Crystal & Symmetry & Case & Method & Remark & Result \\
\hline
SnCd$_{2}$GeP$_{4}$ & I$\bar{4}$, No. 82 & electron carriers & r²SCAN with spin–orbit coupling & - & highest power factor over relaxation time (300 K) 2.8 ×10¹⁰ W/(m K² s); highest power factor over relaxation time (600 K) 17 ×10¹⁰ W/(m K² s); highest power factor over relaxation time (900 K) 43 ×10¹⁰ W/(m K² s) \\
Bi$_{2}$TmO$_{4}$Br & P4/mmm, No. 123 & holes in the valence band & r²SCAN with spin–orbit coupling & - & highest power factor over relaxation time (300 K) 14 ×10¹⁰ W/(m K² s); highest power factor over relaxation time (600 K) 39 ×10¹⁰ W/(m K² s); highest power factor over relaxation time (900 K) 58 ×10¹⁰ W/(m K² s) \\
Zn$_{7}$MgSe$_{8}$ & F$\bar{4}$3m, No. 216 & holes in the valence band & HSE06 with spin–orbit coupling & - & highest power factor over relaxation time (300 K) 7.0 ×10¹⁰ W/(m K² s); highest power factor over relaxation time (600 K) 23 ×10¹⁰ W/(m K² s); highest power factor over relaxation time (900 K) 40 ×10¹⁰ W/(m K² s) \\
LiYW$_{2}$O$_{8}$ (lithium yttrium tungstate) & P2/c, No. 13 & electron carriers & r²SCAN with spin–orbit coupling & The electrons are so heavy that they may hop rather than move in bands, which the calculation assumes & highest power factor over relaxation time (300 K) 9.1 ×10¹⁰ W/(m K² s); highest power factor over relaxation time (600 K) 14 ×10¹⁰ W/(m K² s); highest power factor over relaxation time (900 K) 14 ×10¹⁰ W/(m K² s) \\
InGeSe$_{3}$ & P$\bar{3}$1m, No. 162 & holes in the valence band & HSE06 with spin–orbit coupling & - & highest power factor over relaxation time (300 K) 15 ×10¹⁰ W/(m K² s); highest power factor over relaxation time (600 K) 33 ×10¹⁰ W/(m K² s); highest power factor over relaxation time (900 K) 47 ×10¹⁰ W/(m K² s) \\
LiBa$_{4}$CuO$_{10}$C$_{2}$ & I$\bar{4}$2m, No. 121 & holes in the valence band & r²SCAN with spin–orbit coupling & The undoped crystal's own electrons and holes change the coefficient by 10 μV/K or more up to 10¹⁸ per cm³ at 900 K, and the second set's often at heavier doping and lower temperature too. Those values hang on the gap, and on giving electrons and holes the same relaxation time. r2SCAN usually makes a gap too narrow. HSE06 gives these bands a gap of 2.69 eV & highest power factor over relaxation time (300 K) 7.5 ×10¹⁰ W/(m K² s); highest power factor over relaxation time (600 K) 13 ×10¹⁰ W/(m K² s); highest power factor over relaxation time (900 K) 18 ×10¹⁰ W/(m K² s) \\
HoTlSe$_{2}$ & R$\bar{3}$m, No. 166 & holes in the valence band & HSE06 & - & highest power factor over relaxation time (300 K) 2.4 ×10¹⁰ W/(m K² s); highest power factor over relaxation time (600 K) 6.7 ×10¹⁰ W/(m K² s); highest power factor over relaxation time (900 K) 12 ×10¹⁰ W/(m K² s) \\
Nb$_{2}$P$_{4}$O$_{15}$ & P2$_{1}$, No. 4 & holes in the valence band & r²SCAN with spin–orbit coupling & The holes are so heavy that they may hop rather than move in bands, which the calculation assumes & highest power factor over relaxation time (300 K) 1.8 ×10¹⁰ W/(m K² s); highest power factor over relaxation time (600 K) 1.7 ×10¹⁰ W/(m K² s); highest power factor over relaxation time (900 K) 2.1 ×10¹⁰ W/(m K² s) \\
Ca2InAlS5 & Cmc21 & electrons & r²SCAN with spin–orbit coupling & - & highest power factor over relaxation time (300 K) 11 ×10¹⁰ W/(m K² s); highest power factor over relaxation time (600 K) 24 ×10¹⁰ W/(m K² s); highest power factor over relaxation time (900 K) 37 ×10¹⁰ W/(m K² s) \\
CuMgYP$_{2}$ & P3m1, No. 156 & electron carriers & r²SCAN with spin–orbit coupling & The undoped crystal's own electrons and holes change the coefficient by 10 μV/K or more up to 10¹⁹ per cm³ at 600 K and up to 10²⁰ at 900 K, and the second set's often at heavier doping and lower temperature too. Those values, of which some even have their sign reversed, hang on the gap, and on giving electrons and holes the same relaxation time. r2SCAN usually makes a gap too narrow. HSE06 gives these bands a gap of 0.77 eV & highest power factor over relaxation time (with a coefficient of at least 100 microvolt per K, 600 K) 38 ×10¹⁰ W/(m K² s) \\
Sr$_{4}$SbNTe & Cmcm, No. 63 & holes in the valence band & HSE06 with spin–orbit coupling & - & highest power factor over relaxation time (with a coefficient of at least 100 microvolt per K, 600 K) 16 ×10¹⁰ W/(m K² s) \\
Zn$_{4}$P$_{6}$N$_{12}$Se & I$\bar{4}$3m, No. 217 & holes in the valence band & HSE06 with spin–orbit coupling & - & highest power factor over relaxation time (300 K) 22 ×10¹⁰ W/(m K² s); highest power factor over relaxation time (600 K) 30 ×10¹⁰ W/(m K² s); highest power factor over relaxation time (900 K) 32 ×10¹⁰ W/(m K² s) \\
AuZnF$_{5}$ & P$\bar{1}$, No. 2 & electron carriers & r²SCAN with spin–orbit coupling & - & highest power factor over relaxation time (300 K) 13 ×10¹⁰ W/(m K² s); highest power factor over relaxation time (600 K) 22 ×10¹⁰ W/(m K² s); highest power factor over relaxation time (900 K) 23 ×10¹⁰ W/(m K² s) \\
Ge$_{7}$Si$_{9}$ & P1, No. 1 & electron carriers & r²SCAN with spin–orbit coupling & The undoped crystal's own electrons and holes change the coefficient by 10 μV/K or more up to 10¹⁸ per cm³ at 600 K and up to 10¹⁹ at 900 K, and the second set's often at heavier doping and lower temperature too. Those values hang on the gap, and on giving electrons and holes the same relaxation time. r2SCAN usually makes a gap too narrow. HSE06 gives these bands a gap of 1.00 eV & highest power factor over relaxation time (300 K) 15 ×10¹⁰ W/(m K² s); highest power factor over relaxation time (600 K) 36 ×10¹⁰ W/(m K² s); highest power factor over relaxation time (900 K) 65 ×10¹⁰ W/(m K² s) \\
AsOF$_{3}$ (arsenic oxytrifluoride) & P1, No. 1 & electron carriers & r²SCAN with spin–orbit coupling & - & highest power factor over relaxation time (300 K) 3.8 ×10¹⁰ W/(m K² s); highest power factor over relaxation time (600 K) 11 ×10¹⁰ W/(m K² s); highest power factor over relaxation time (900 K) 19 ×10¹⁰ W/(m K² s) \\
ScPtBi & F-43m & electrons & HSE06 with spin–orbit coupling & - & highest power factor over relaxation time (300 K) 3.6 ×10¹⁰ W/(m K² s); highest power factor over relaxation time (600 K) 25 ×10¹⁰ W/(m K² s); highest power factor over relaxation time (900 K) 63 ×10¹⁰ W/(m K² s) \\